We ran PBEsol on Hf3 Nb1 Rh2 [P4/mmm] and found that its single-crystal elastic constant C33 is 248.8 GPa, its single-crystal elastic constant C44 is 66.13 GPa, its free-carrier plasma energy averaged over all directions is 4.522 eV, its intraband plasma energy for polarisation parallel to the basal plane is 5.187 eV, its free-carrier plasma energy in the c direction is 2.743 eV and its directionally averaged resistivity–mean free path product is 11.56 10⁻¹⁶ Ω m².
When BN [F-43m] is calculated with r2SCAN+D3, the single-crystal elastic constant C33 is 831 GPa, the single-crystal elastic constant C44 is 476 GPa and the single-crystal elastic constant C66 is 476 GPa. Measurements on BN (F-43m) find a C44 of 480 GPa (cubic).
When perovskite europium manganite is calculated with RPBE, the single-crystal elastic constant C33 is 242 GPa, the single-crystal elastic constant C44 is 82.8 GPa and the single-crystal elastic constant C66 is 90.0 GPa.
We ran r2SCAN on Al3 Co1 Ni2 [P-3m1] and found that its single-crystal elastic constant C33 is 372.9 GPa, its single-crystal elastic constant C44 is 59.81 GPa, its ν_VRH is 0.334, its polycrystalline P-wave velocity is 6.678 km s⁻¹, its shear sound speed (polycrystalline) is 3.336 km s⁻¹ and its Debye temperature (elastic) is 492.1 K.